Simulation summary

We ran r2SCAN on Zr2C (P-3m1) and found that its volume of the unit cell (Z = 1) is 52.37 Å³.